{"compound": "copper nickel sulfide (CuNiS4)", "space_group": "C2/c", "method": "r2SCAN+rVV10", "shear modulus [GPa]": 24.5, "Young's modulus [GPa]": 60.5, "Poisson ratio": 0.23, "density [g/cm³]": 3.89, "hydrostatic bulk modulus [GPa]": 14.2, "universal anisotropy index": 20}
{"compound": "cobalt silver gold antimonide (Co3AgAu2Sb6)", "space_group": "R-3", "method": "AM05", "density of states within about 0.4 eV of the Fermi level [states/eV per atom]": 0.674}
{"compound": "CaZnSn", "space_group": "P63/mmc", "system": "electrons", "method": "r2SCAN + SOC", "remark": "The undoped crystal's own electrons and holes change the coefficient by 10 μV/K or more up to 10²¹ per cm³ at 300 K, up to 10²¹ at 600 K and up to 10²¹ at 900 K, and the second set's often at heavier doping and lower temperature too. Those values hang on the overlap, and on giving electrons and holes the same relaxation time. r2SCAN can close a real gap. HSE06 gives these bands no gap", "highest power factor over relaxation time (300 K) [×10¹⁰ W/(m K² s)]": 18, "highest power factor over relaxation time (600 K) [×10¹⁰ W/(m K² s)]": 56, "highest power factor over relaxation time (900 K) [×10¹⁰ W/(m K² s)]": 85}
{"compound": "B19 TiAu", "space_group": "Pmma", "system": "+1.5% biaxial strain in the (001) plane, other dimensions held", "method": "r2SCAN+SOC", "remark": "doubtful: the average over energy may be far from the value at the Fermi level itself, and can even change the other way", "density of states within about 0.2 eV of the Fermi level [states/eV per atom]": 0.751}
{"compound": "SmCs3Sb2O6", "space_group": "P-3m1", "method": "DFT-r2SCAN", "energy of formation [eV/atom]": -2.12}
{"compound": "Sr3Ir4In4", "space_group": "I-43m", "method": "DFT-r2SCAN", "states at the Fermi level per eV per atom of its element (Sr 4d)": 0.35, "states at the Fermi level per eV per atom of its element (Ir 5d)": 0.78, "states at the Fermi level per eV per atom of its element (In 5s)": 0.081, "states at the Fermi level per eV per atom of its element (In 5p)": 0.43}
{"compound": "MnP-type NiSi", "system": "+2% (100) biaxial strain", "method": "DFT-r2SCAN", "longest distance from Si to its first shell of neighbours [Å]": 2.660, "strain normal to the (100) plane [%]": -1.653}
{"compound": "HgCsSiTe3", "space_group": "C2/m", "method": "r2SCAN+rVV10", "field gradient Vzz (Cs) [×10²¹ V/m²]": 5.14, "field gradient's asymmetry (Cs)": 0.29, "quadrupole coupling size (Cs) [MHz]": 0.426, "highest NQR line (Cs) [MHz]": 0.091, "field gradient Vzz (Si) [×10²¹ V/m²]": -2.85, "field gradient's asymmetry (Si)": 0.21}
{"compound": "TaNbN2", "space_group": "P-62m", "method": "rMS-RPBEl", "volume [Å³/atom]": 10.8}
{"compound": "C12H8MnN6O5", "space_group": "P-1", "method": "r2SCAN+rVV10", "calculated band gap [eV]": 1.65}
{"compound": "AlZnAsSe", "space_group": "R3m", "method": "r2SCAN+rVV10", "density [g/cm³]": 4.53, "energy above competing phases [meV/atom]": 1, "cohesive energy [eV/atom]": 3.51}
{"compound": "R-3m GeSb2Te4(0001) on P63/mmc MoS2(0001)", "method": "r2SCAN+rVV10", "work of separation [J/m²]": 0.28, "shortest distance across [Å]": 3.56, "interface dipole [eV]": -0.15}
{"compound": "Na2UO9P2", "space_group": "Pna21", "system": "native O interstitial", "method": "r2SCAN with HSE06 band edges", "unpaired electrons (charge +1)": 1, "unpaired electrons (charge 0)": 0.00, "unpaired electrons (charge -2)": 0.00}
{"compound": "Au2In2SnBi intermetallic", "space_group": "R3m", "system": "neutral Bi-on-In antisite defect (4-fold site), supercell of 24 atoms", "method": "DFT-r2SCAN", "mean outward shift of the defect site's first shell of neighbours [Å]": 0.123, "largest shift of a host atom [Å]": 0.181}
{"compound": "lanthanum zinc aluminum silicide (LaZnAl2Si)", "space_group": "I4mm", "method": "DFT-r2SCAN", "plasma energy [eV]": 4.9, "root mean square Fermi speed [×10⁶ m/s]": 0.62, "states of both spins at Fermi level [per eV per atom]": 0.48, "electron phonon coupling lambda": 0.54, "transport electron phonon coupling": 0.54, "phonon energy below which half of the transport coupling lies [meV]": 18}
{"compound": "AlZnAuCuSc4", "space_group": "P3m1", "system": "SL with (m, n) = (3, 3)", "method": "DFT-r2SCAN", "calculated band gap [eV]": 0.00}
{"compound": "cesium thallium telluride (Cs3Tl2Te4)", "space_group": "C2/c", "method": "r2SCAN+rVV10", "energy of formation [eV/atom]": -0.79}
{"compound": "thallium iridium telluride (TlIrTe2)", "space_group": "P-3m1", "method": "HISS", "density of states within about 0.2 eV of the Fermi level [states/eV per atom]": 0.120, "shear modulus (Hill average) [GPa]": 29.09, "Young's modulus (Hill average) [GPa]": 74.98, "elastic constant C11 [GPa]": 123.8, "elastic constant C12 [GPa]": 48.38, "elastic constant C13 [GPa]": 34.01}
{"compound": "non-crystalline O66.67Zr33.33", "system": "vacancy on the O site", "method": "DFT-HSE06", "remark": "this method missed its lab check; a learned potential made the glass", "standard deviation over sites of the vertical level above valence band (charge +1 to +2) [eV]": 0.23, "standard deviation over sites of the vertical level above valence band (charge 0 to +1) [eV]": 0.40, "standard deviation over sites of the vertical level above valence band (charge -1 to 0) [eV]": 0.22}
{"compound": "BaNi2Sn2 intermetallic", "space_group": "C2/m", "method": "DFT-r2SCAN", "energy of formation [eV/atom]": -0.41}
{"compound": "ScNaSiS4", "space_group": "P21/m", "method": "DFT-r2SCAN", "energy of formation [eV/atom]": -1.43}
{"compound": "tin phosphide (SnP3)", "space_group": "R-3m", "method": "r2SCAN+rVV10", "remark": "doubtful: it includes the strain energy of another functional's geometry", "energy of formation [eV/atom]": -0.04}
{"compound": "Cs2LiScCl6", "space_group": "R-3m", "system": "Ba on Cs's site, site 6c at 0 0 0.13", "method": "r2SCAN+rVV10 with HSE06 band edges", "remark": "further charges may be stable", "zero phonon line (hole capture at charge 0) [eV]": 4.24, "relaxation energy (hole capture at charge 0) [eV]": 0.82, "mean phonon energy (hole capture at charge 0) [meV]": 35, "lower bound on the Huang Rhys factor (hole capture at charge 0)": 23.6, "classical barrier to nonradiative capture (hole capture at charge 0) [eV]": 3.54, "emission peak if radiative (hole capture at charge 0) [eV]": 3.41}
{"compound": "Im-3m Nb(110) on Fm-3m PaAs(100)", "method": "r2SCAN+rVV10", "work of separation [J/m²]": 3.02, "shortest distance across [Å]": 2.53, "contact potential [eV]": 1.41}